DFT results

Formula  Symmetry  System  lab value  Method  Calculated energy gap [eV]
SiBiP  Pc, #7  -  -  DFT-HSE06  0.0
Ba$_{2}$ScNpO$_{6}$  Fm$\bar{3}$m, #225  -  -  DFT-HSE06  3.0
C$_{18}$H$_{12}$Br$_{4}$  P$\bar{1}$, #2  at 6 GPa  -  r2SCAN+D4  1.2
Mg4Se3Te  Cm  -0.5% uniaxial strain along [010]  -  DFT-HSE06  2.9
TiC  P$\bar{6}$m2, #187  -  -  SCAN  0.0
CuO  P6$_{3}$mc, #186  -  -  DFT (LDA)  0.0
LaCu$_{2}$  P6/mmm, #191  -  -  DFT-r2SCAN  0.0
Li$_{2}$PbGeS$_{4}$  I$\bar{4}$2m, #121  -  band gap 2.41 eV (tetragonal)  SCAN  2.5
ordered Sr$_{0.5}$Ca$_{2.5}$Mn$_{2}$GaO$_{8}$  Pm, #6  -  -  DFT-HSE06  0.0
LaRhO3  Pnma  -  band gap 1.35 eV  PBE0  2.9
ordered ZrS$_{0.5}$Se$_{0.5}$Te  Pm, #6  isolated sheet, 1 layer  -  r2SCAN+rVV10+SOC  0.0
Ni$_{8}$Ge$_{2}$B$_{3}$  Pmmn, #59  -  -  DFT-r2SCAN  0.0
C$_{16}$H$_{14}$Br$_{2}$S$_{2}$  P1, #1  -  -  DFT-HSE06  4.0
Cu$_{2}$CdB$_{2}$O$_{6}$  P2$_{1}$/c, #14  -  -  r2SCAN+U  2.0
ScSbO4  P21/c  (001) surface, 10.5 Å film  -  DFT-HSE06  3.9
CaPbCdO2Cl2  Cm  -  -  DFT-HSE06  4.0
In$_{2}$Ga$_{5}$P$_{3}$As$_{4}$  R3m, #160  on the lattice of In2Al5P3As4  -  DFT-HSE06  1.0
C$_{13}$H$_{16}$S$_{5}$  P2$_{1}$, #4  -  -  DFT-HSE06  2.8
AuInSn  F$\bar{4}$3m, #216  -  -  DFT-HSE06  0.0
Ti$_{3}$SiB$_{4}$  P$\bar{6}$m2, #187  -  -  DFT-PBEsol  0.0
Li3Ca2SbO6  C2/m  -  -  DFT-HSE06  5.1
NiPt5As  P4/mmm  -  -  DFT-r2SCAN  0.0
CsH2N  P21/m  -  -  HSEsol  3.2
Pb7SSe5Te  R3m  -1.5% uniaxial strain along [0001]  -  optPBE-vdW  0.4